Simulation summary

With DFT-r2SCAN, we obtain for amorphous Co89Hf11 (remark: a learned potential made the glass; some cells are partly ordered) a density of 10.0 g/cm³.
With DFT-r2SCAN, we obtain for Pd2Al5 in P6_3/mmc, hexagonal a density of 5.19 g/cm³, an energy above competing phases of 64 meV/atom, a cohesive energy of 4.25 eV/atom and a states at Fermi level of 0.32 per eV per atom.
Calculations on ZrNi5B2 in Amm2, orthorhombic with DFT-r2SCAN yield a density of 8.02 g/cm³, an energy above competing phases of 144 meV/atom, a cohesive energy of 5.49 eV/atom and a states at Fermi level of 0.40 per eV per atom.
Calculations on LaZrO2 in P-4m2 with DFT-r2SCAN yield a density of 5.99 g/cm³, a cohesive energy of 6.68 eV/atom and a states at Fermi level of 0.388 per eV per atom.
Calculations on Si–Ti–O glass (29.7 at.% Si, 3.7 at.% Ti and 66.7 at.% O) with r2SCAN+rVV10 (remark: a learned potential made the glass) yield a density of 2.386 g/cm³, a Young's modulus of 63.585 GPa, a mean coordination of the cations of 4.025, a mean bond length of 1.645 Å and a formation energy of -2.981 eV/atom.
Calculations on NiTe2O6F2 in P-3, trigonal with r2SCAN+rVV10 yield a density of 5.306 g/cm³, a mean distance to the nearest neighbour of 1.976 Å, a lattice constant a of 5.380 Å, a lattice constant c of 5.591 Å and a mean distance from the Ni site to its 6 nearest neighbours of 2.036 Å.
Calculations on Sb2TlO4F in C2/m with DFT-PBEsol yield a density of 7.799 g/cm³, a mean distance to the nearest neighbour of 2.214 Å, a lattice constant a of 10.61 Å, a lattice constant b of 3.483 Å, a lattice constant c of 6.624 Å and a β of the conventional cell of 112.5 °.
With r2SCAN+rVV10, we obtain for GeSbTe glass (atomic ratio Ge:Sb:Te = 18:6:76) (remark: a learned potential made the glass) a density of 5.534 g/cm³, a Young's modulus of 18.816 GPa, a mean coordination of 2.553, a mean bond length of 2.748 Å and a formation energy of 0.068 eV/atom.
With r2SCAN+rVV10, we obtain for Ag2MgSiS4 in I-42m, tetragonal a density of 3.85 g/cm³, an energy above competing phases of 42 meV/atom and a cohesive energy of 3.91 eV/atom.
Calculations on Zr–Bi–Ti–O glass (19.7 at.% Zr, 11.3 at.% Bi, 4.2 at.% Ti and 64.8 at.% O) with r2SCAN+rVV10 (remark: a learned potential made the glass) yield a density of 6.559 g/cm³, a Young's modulus of 103 GPa, a mean coordination of the cations of 6.08, a mean bond length of 2.164 Å and a formation energy of -2.96 eV/atom.
Calculations on BaAgTe2 in P2_1/c, monoclinic with DFT-r2SCAN yield a density of 6.38 g/cm³ and a cohesive energy of 3.46 eV/atom.
With r2SCAN+rVV10, we obtain for Zn–Sn–W–O glass (22 at.% Zn, 13.4 at.% Sn, 3.9 at.% W and 60.6 at.% O) (remark: a learned potential made the glass) a density of 6.344 g/cm³, a Young's modulus of 102.873 GPa, a mean coordination of the cations of 5.000, a mean bond length of 2.013 Å and a formation energy of -1.756 eV/atom.
Calculations on amorphous La82Hf18 oxide with r2SCAN+rVV10 (remark: a learned potential made the glass) yield a density of 6.75 g/cm³.
Calculations on MgTa4N3 in P-3 with DFT-r2SCAN yield a density of 13.11 g/cm³, an energy above competing phases of 120 meV/atom, a cohesive energy of 6.98 eV/atom and a states at Fermi level of 0.52 per eV per atom.
With r2SCAN+rVV10, we obtain for amorphous Si49Al26Ba25 oxide (remark: a learned potential made the glass) a density of 3.45 g/cm³.
Calculations on Cu2BeSnTe4 in I-4, tetragonal with DFT-r2SCAN yield a density of 5.83 g/cm³ and an energy above competing phases of 14 meV/atom.